Calculations on Mg migration by the vacancy mechanism in MgSb2F12 in P-1 (charge: 2, path: the easiest) with r2SCAN+rVV10 on a learned potential's paths yield a migration barrier of 1.80 eV.
Calculations on the Cl–vacancy pair moving on the O sublattice in rutile TiO2 (q=+3) with HSE06 yield a migration barrier (in all three dimensions) of 1.80 eV and a top of the highest hop in which the guest moves of 0.57 eV.